Formula & Space group & Method & Remark & Result \\
\hline
AlSb & - & rSCAN & - & volume of the unit cell 236.3 Å³; number of atoms in the cell 8 \\
Pb2SnSTe2 & P3m1 & DFT-r2SCAN & - & unit cell volume 188.1 Å³; number of atoms in the cell 6 \\
epsilon-CoSi & - & DFT (LDA) & - & volume of the unit cell 82.39 Å³; number of atoms in the cell 8 \\
AsPbTl & P$\bar{3}$m1 & DFT-r2SCAN & - & volume of the unit cell (6 atoms) 173.1 Å³; volume per atom 28.85 Å³ \\
GeO$_4$Si & Ima2 & MACE-MPA-0 (machine-learned potential) & - & cell volume V 503.3 Å³; number of atoms in the cell 24 \\
IrMn$_3$Sc$_2$ & R$\bar{3}$m & DFT-r2SCAN & doubtful: it relaxed to a cell whose proportions differ from the given one's by over 8% & cell volume (hexagonal axes, Z = 3) 296.5 Å³ \\
HfPd8 & I4/mmm & r2SCAN+rVV10 & - & conventional cell volume (Z = 2) 272.1 Å³ \\
Cd$_2$HgTe$_6$Zn$_3$ & P3m1 & PET-OMat-S (machine-learned potential) & - & unit cell volume 395.7 Å³; number of formula units Z 1 \\